With PBEsol, we obtain for Ti3VC2Sb2 (P3m1) a volume per atom of 14.2 Å³/atom.

With GW (G0W0 from r²SCAN), we obtain for Ba3HfZr2O9 (barium hafnium zirconium oxide) (P-3m1) a theoretical bandgap of 5.33 eV.

With r2SCAN, we obtain for β-NaBH4 (P4_2/nmc) a Bader volume averaged over Na sites of 9.3 Å^3, a Bader volume averaged over B sites of 3.8 Å^3 and a Bader volume averaged over H sites of 10.1 Å^3.

Calculations on intermetallic LaYNi2Al4 (Amm2) with r2SCAN yield a bandwidth of hyperbolic dispersion of 0.00 eV and a mean interband ε″ (800–2500 nm) of 28.

With r²SCAN+U shifted to the HSE06 gap, we obtain for Mg6ZnVO8 (magnesium zinc vanadium oxide) (P4/mmm) a theoretical onset energy in excess of the band gap Eg of 2.61 eV, a direct absorption edge (α = 10 μm⁻¹) of 5.24 eV, a direct absorption coefficient at 589 nm of 0.00 per μm and a maximum theoretical PV efficiency for a 0.5-micrometer-thick absorber (direct absorption only) of 1.3 %.

With r2SCAN, we obtain for GdPdP (gadolinium palladium phosphide) (P6_3/mmc) a formation energy per atom of -1.35 eV atom⁻¹.

Calculations on cubic antiperovskite Ca3BiN with r²SCAN with HSE06 band edges yield a p-type pinning energy E_pin(p) − E_VBM of -0.41 eV and an n-type pinning energy below the conduction band minimum of -0.92 eV.

Calculations on La3CoO6 (Cmc21) with r²SCAN+U yield a constant-volume specific heat (Cv, 298 K) of 0.366 kJ/(kg K).

With HSE06, we obtain for the (130) surface of Pb5ZrTi4O15 (Cmm2) (ending in PbO over O, from the bulk band edges) a surface electron affinity (EA) of 2.70 eV.

Calculations on W3MoTe2Se6 (P-6m2) (at 300 K) with r²SCAN+rVV10 yield a frequency at which the normalised accumulated lattice thermal conductivity for 100 nm crystallites reaches 50% of 79 1/cm and a frequency at which the normalised accumulated lattice thermal conductivity for 100 nm crystallites reaches 90% of 118 1/cm.

Calculations on SrIr4P3 (P4/mmm) with PET-OMat-S (machine-learned potential) yield a volume per atom of 17.3 Å³/atom.

With r²SCAN+U, we obtain for Hf2MoO6 (hafnium molybdenum oxide) (P-1) a second-order elastic constant C24 of -4.7 GPa, a second-order elastic constant C25 of -5.4 GPa, a second-order elastic constant C26 of -9.7 GPa, a second-order elastic constant C34 of 42.1 GPa, a second-order elastic constant C35 of 11.9 GPa and a second-order elastic constant C36 of 2.1 GPa.